At the r2SCAN meta-GGA level, Co4Al3Ga5 (P-43m) shows a conventional cell volume of 175.3 Å³ and a number of formula units Z of 1.

At the r²SCAN+rVV10 level, HgPt2Se3 (R-3m) shows a unit cell volume (hexagonal axes, 36 atoms) of 878.0 Å³ and a volume per atom of 24.39 Å³.

At the r2SCAN meta-GGA level, AlF4Na (P2/c) shows a unit cell volume of 138.5 Å³ and a number of formula units Z of 2.

At the r²SCAN+rVV10 level, C14H14BrF3O2 (P-1) shows a unit cell volume (Z = 2) of 653.5 Å³.

At the GGA-PBEsol level, NaK2I3 (I4/mmm) shows a conventional cell volume (Z = 2) of 477.5 Å³.

According to optB88-vdW, CdHgMn2S4 (P3m1) (remark: not the ground state) has a cell volume V of 193.8 Å³, a number of formula units Z of 1 and a volume per atom of 24.23 Å³.

According to PET-OMat-S (machine-learned potential), Ag2IrLa4Ru (Pm) has a volume of the conventional unit cell (Z = 1) of 215.6 Å³.

At the optB88-vdW level, Cd3Zn2Se4Te (R3m) shows a volume of the conventional unit cell (hexagonal axes) of 860.9 Å³, a number of atoms in the cell of 30 and a volume per atom of 28.70 Å³.